## tetragonal MnO6Sr2Ta [I4/mmm]
r2SCAN+U shifted to the HSE06 gap results
refractive index in the long-wavelength limit: 2.06
electronic contribution to the dielectric constant: 4.24
n at 589 nm: 2.12

## triclinic C17H18FeO [P1]
r2SCAN+rVV10 shifted to the HSE06 gap results
refractive index in the long-wavelength limit: 1.76
electronic contribution to the dielectric constant: 3.10
n at 589 nm: 1.79
double refraction at long wavelengths: 0.079
Δn at 589 nm: 0.096
ν_d: 32

## monoclinic Be2F8KSc [C2/m]
r2SCAN shifted to the HSE06 gap results
refractive index in the long-wavelength limit: 1.36
electronic contribution to the dielectric constant: 1.85
n at 589 nm: 1.37
double refraction at long wavelengths: 0.010
Δn at 589 nm: 0.010
ν_d: 100

## PbLa2I2 [P-3m1]
r2SCAN shifted to the HSE06 gap+SOC results
refractive index in the long-wavelength limit: 3.64
electronic contribution to the dielectric constant: 13.3
n at 589 nm: 2.68
double refraction at long wavelengths: 0.920
Δn at 589 nm: 0.811
lowest photon energy with direct absorption coefficient α_dir ≥ 1 μm⁻¹: 0.55 eV